Al8As7Sb (space group P-4m2)
functional: GGA-PBEsol
elastic stiffness coefficient c33: 102.8 GPa
elastic stiffness coefficient c44: 49.04 GPa
Hill-averaged Poisson ratio: 0.269
empirically estimated Vickers hardness: 5.729 GPa
longitudinal wave speed c_L in a polycrystal: 5.620 km/s
isotropic aggregate V_S: 3.162 km/s

MnGeTeO6 (space group P312)
functional: r2SCAN+U
magnetization M: 0.0 μ_B/atom

tantalum monosulfide (space group P63/mmc)
functional: r2SCAN+rVV10
formation energy: -0.8 eV atom⁻¹

GaPSeS3 (space group P1)
functional: r²SCAN
powder d_eff: 22.4 pm/V
largest second-harmonic generation d coefficient for all-parallel polarisations: 37.0 pm/V
nonlinear optical Miller delta δ_M: 0.252 pm/V

orthorhombic sodium fluoborate, (100) facet, F termination above NaBF2, from the bulk band edges
functional: r²SCAN
E_vac − E_VBM: 10.2 eV

Zr2Ti (space group I4/mmm)
functional: HSEsol
computed bandgap: 0.0 eV

ErFe2Si2 (space group I4/mmm)
functional: r²SCAN
Er 5d partial density of states at the Fermi level per eV per Er atom: 0.33
Fe 3d partial density of states at the Fermi level per eV per Fe atom: 0.33
Si 3p partial density of states at the Fermi level per eV per Si atom: 0.14

MgZnS2 (space group I-42d), temp. 600 K
functional: r²SCAN
lattice thermal conductivity along the a axis within a single 100 nm grain: 3.5 W m-1 K-1
phonon thermal conductivity in the b direction inside one 100 nm grain: 3.5 W m-1 K-1
lattice contribution to the thermal conductivity along c within one grain of size 100 nm: 3.8 W m-1 K-1

SrCaZnN2 (space group I4mm)
functional: GGA-PBEsol
wavenumber of the lowest-lying optical phonon at the Brillouin zone centre (negative if imaginary): 120.9 cm⁻¹

Zr2AuSb3 (space group P-4m2)
functional: r²SCAN
⟨q_Bader⟩(Zr): 1.53 e
⟨q_Bader⟩(Au): -0.85 e
⟨q_Bader⟩(Sb): -0.74 e

K2CdSb2 (space group C2/m)
functional: r2SCAN+rVV10
electron occupation of the 3p subshell per potassium atom: 6.0
occupied K 3p band centre relative to E_F: -15.05 eV
electron occupation of the 4d subshell per cadmium atom: 10
occupied Cd 4d band centre relative to E_F: -9.43 eV
electron occupation of the 5s subshell per antimony atom: 1.8
occupied Sb 5s band centre relative to E_F: -9.27 eV

Co2GaGe2 (space group P-3m1)
functional: r²SCAN
unscreened plasma frequency: 3.97 eV
rms band velocity at the Fermi level: 5.24 ×10⁵ m/s
ρλ: 16.7 ×10⁻¹⁶ Ω m²
lowest free-carrier plasma energy: 2.98 eV
highest plasma frequency ω_p in any direction: 4.38 eV
ρ_0λ along the best axis: 13.7 ×10⁻¹⁶ Ω m²

3C-gallium monophosphide, tellurium–vacancy complex (Te_{P}–V_{P})
functional: r²SCAN
remark: Te_P–v_P can rearrange into a lower defect; v_P can rearrange into a lower defect
E_b (Te_{P}^{•} + V_{P}^{•} ⇌ (Te_{P}–V_{P})^{••}, energy cost of separating the pair): 0.14 eV
E_b (Te_{P}^{•} + V_{P}′ ⇌ (Te_{P}–V_{P})^{×}, energy cost of separating the pair): 0.83 eV

SnGe3Te4 (space group R3m), (01-12) facet, half a layer of Te termination above Ge and, on the other side, half a layer of Te termination above 2 Ge
functional: r2SCAN+rVV10
surface energy averaged over both terminations: 0.53 J/m^2
mean surface stress (f_xx + f_yy)/2 (tension positive): 0.7 N/m

CaLaAgTe3 (space group P21/m)
functional: r2SCAN+rVV10
bulk modulus B_0: 41 GPa

Ca8In2SiN4 (space group Ibam)
functional: r²SCAN
electron occupation of the 2p subshell per nitrogen atom: 4.8
barycentre of the filled part of the N 2p band referenced to the valence band edge E_v: -3.56 eV

Sc5HfPd6 (space group Immm)
functional: r²SCAN
ρλ product along the least favorable axis: 10.5 ×10⁻¹⁶ Ω m²

Ba4Cr2US9 (space group P321)
functional: r2SCAN+rVV10
distance to the convex hull: 0.0 meV/atom
cohesive energy: 5.11 eV atom⁻¹
calculated density: 4.97 g/cm3
formation enthalpy with spin-orbit coupling: -1.983 eV atom⁻¹

FeIr5 (space group P2/m)
functional: r²SCAN
average Bader volume of Fe: 9.4 Å^3
average Bader volume of Ir: 14.8 Å^3

SrHOBr (space group C2/m)
functional: HISS
computed smallest direct gap: 6.308 eV

Bi2O(SeO3)(SeO4) (space group P-1), (001) facet
functional: HSE06, as a correction to r2SCAN+rVV10
surface ionisation energy calculated with HSE06: 9.47 eV
surface HSE06 electron affinity: 5.32 eV

BeCdSi2P4 (space group I-4)
functional: r2SCAN shifted to the HSE06 gap
refractive index at 589 nm (E ⊥ c): 3.30
c-axis refractive index at 589 nm: 3.35

Sc2RuPt (space group Fm-3m)
functional: r²SCAN
optical dielectric constant (real part, 633 nm): -5.7
imaginary dielectric function ε_2(633 nm): 10

Zr2FeNi (space group Pmma), double counting: fixed, bands: pbesol, kelvin: 600
functional: PBEsol+DMFT at 600 K with a fixed double counting
percentage of magnetic-ion-derived states at the poorer edge of the DMFT gap E_g, reported as 0 if E_g is zero or set by a wide band: 0.00 %